- rhombohedral BaSrTe2 (R-3m, #166): r2SCAN+rVV10 average on-site force constant of Ba 63 N/m, average on-site force constant of Sr 58 N/m, average on-site force constant of Te 61 N/m
- tetragonal Cu2GaAlSe4 (I-4, #82), gap: HSE06, wavelength: 193, period: 100, width: 30, height: 150: an index that was given by hand (remark: with an index that was given by hand) WGP ER (λ = 193 nm) 27.8 dB, transmittance of the wire-grid polariser at a wavelength of 193 nm 28 %, n (film, λ = 193 nm) 2.15, extinction coefficient k of the film at 193 nm 1.82
- monoclinic CaBi2RuO8 (P2/m, #10), Ru-99 Mossbauer data: r2SCAN isomer shift at Ru nuclei with respect to a metallic Ru absorber -0.06 mm/s, Ru quadrupole coupling constant 0.72 mm/s, principal component of the electric field gradient at the ruthenium site 9.35 ×10²¹ V/m², EFG asymmetry parameter η at the Ru site 0.46
- monoclinic Ti3WB4(001) slab (Pm, #6), terminated by half a layer of Ti, with B, B, Ti and W beneath and, on the other side, terminated by half a layer of Ti, with Ti, B, B and W beneath: r2SCAN γ_avg 3.87 J/m², half the trace of the mean surface stress tensor (tensile positive) 1.2 N/m
- C3H3IO2 (Cmce): r2SCAN+rVV10 energy separation between the two highest valence bands 0.00 eV
- tetragonal Ca2BeGe2O7 (P-42_1m, #113): r2SCAN E_above_hull 0.0 meV/atom, cohesive energy E_c 5.58 eV atom⁻¹, mass density 3.91 g/cm^3
- hexagonal MgCdZnO3 (P6_3mc, #186): HSE06 theoretical widest band gap in the vicinity of the Fermi level 2.140 eV, theoretical HOMO-LUMO energy gap ΔE_HL 2.140 eV
- tetragonal Sr3Ca12Y (P4/mmm, #123): r2SCAN bulk elastic modulus 17 GPa